DFT results

| compound | space group | theory | result |
|---|---|---|---|
| C24H32CdN4O14S2 | P-1 | r²SCAN+rVV10 | elastic tensor component C$_{11}$ 25.7 GPa; elastic tensor component C$_{12}$ 21.0 GPa; elastic tensor component C$_{13}$ 14.7 GPa; elastic tensor component C$_{22}$ 52.7 GPa; elastic tensor component C$_{23}$ 23.1 GPa; elastic tensor component C$_{33}$ 22.1 GPa |
| BaC$_{2}$O$_{4}$ | P$\bar{1}$, no. 2 | DFT-r2SCAN | elastic tensor component C$_{11}$ 63.5 GPa; elastic tensor component C$_{12}$ 40.9 GPa; elastic tensor component C$_{13}$ 37.6 GPa; elastic tensor component C$_{22}$ 117 GPa; elastic tensor component C$_{23}$ 50.8 GPa; elastic tensor component C$_{33}$ 54.0 GPa |
| Ni$_{4}$ScSi | Cmmm, no. 65 | DFT-r2SCAN | elastic tensor component C$_{11}$ 279 GPa; elastic tensor component C$_{12}$ 121 GPa; elastic tensor component C$_{13}$ 117 GPa; elastic tensor component C$_{22}$ 311 GPa; elastic tensor component C$_{23}$ 119 GPa; elastic tensor component C$_{33}$ 357 GPa |
| LaCuFeO$_{6}$ | P1, no. 1 | r²SCAN+U | elastic tensor component C$_{11}$ 108 GPa; elastic tensor component C$_{12}$ 46.9 GPa; elastic tensor component C$_{13}$ 53.9 GPa; elastic tensor component C$_{22}$ 116 GPa; elastic tensor component C$_{23}$ 55.5 GPa; elastic tensor component C$_{33}$ 148 GPa |
| CrP2S7 | C2 | r²SCAN+rVV10 | elastic tensor component C$_{44}$ 6.2 GPa; elastic tensor component C$_{55}$ 2.3 GPa; elastic tensor component C$_{66}$ 13.8 GPa; elastic tensor component C$_{15}$ 1.2 GPa; elastic tensor component C$_{25}$ 0.3 GPa; elastic tensor component C$_{35}$ -0.3 GPa |
| Au$_{2}$CuF$_{8}$ | P$\bar{1}$, no. 2 | r²SCAN+rVV10 | elastic tensor component C$_{11}$ 90.1 GPa; elastic tensor component C$_{12}$ 18.6 GPa; elastic tensor component C$_{13}$ 53.9 GPa; elastic tensor component C$_{22}$ 53.3 GPa; elastic tensor component C$_{23}$ 18.4 GPa; elastic tensor component C$_{33}$ 88.8 GPa |
| Rh$_{2}$NiZr$_{3}$ | Cmmm, no. 65 | DFT-r2SCAN | elastic tensor component C$_{44}$ 37.0 GPa; elastic tensor component C$_{55}$ 39.4 GPa; elastic tensor component C$_{66}$ 25.1 GPa |
| CaSnBi2 | P4/mmm | r²SCAN+rVV10 | elastic tensor component C$_{11}$ 63.0 GPa; elastic tensor component C$_{12}$ 38.2 GPa; elastic tensor component C$_{13}$ 29.1 GPa; elastic tensor component C$_{33}$ 107 GPa; elastic tensor component C$_{44}$ 5.5 GPa; elastic tensor component C$_{66}$ 28.5 GPa |
| Cu$_{2}$AgGeF$_{8}$ | P$\bar{1}$, no. 2 | DFT-r2SCAN | elastic tensor component C$_{44}$ 26.7 GPa; elastic tensor component C$_{55}$ 15.5 GPa; elastic tensor component C$_{66}$ 10.8 GPa; elastic tensor component C$_{14}$ -0.2 GPa; elastic tensor component C$_{15}$ 0.6 GPa; elastic tensor component C$_{16}$ 7.6 GPa |
| Sr2Ga2Si | C2/m | DFT-r2SCAN | elastic tensor component C$_{46}$ -3.6 GPa |
| Ti4CoRh | P4/mmm | DFT-r2SCAN | elastic tensor component C$_{11}$ 281 GPa; elastic tensor component C$_{12}$ 87.5 GPa; elastic tensor component C$_{13}$ 108 GPa; elastic tensor component C$_{33}$ 232 GPa; elastic tensor component C$_{44}$ 91.0 GPa; elastic tensor component C$_{66}$ 75.7 GPa |
| Cu$_{2}$Ni$_{4}$Y$_{3}$ | C2/m, no. 12 | DFT-r2SCAN | elastic tensor component C$_{44}$ 46.8 GPa; elastic tensor component C$_{55}$ 23.9 GPa; elastic tensor component C$_{66}$ 34.0 GPa; elastic tensor component C$_{15}$ -8.4 GPa; elastic tensor component C$_{25}$ 8.9 GPa; elastic tensor component C$_{35}$ 1.8 GPa |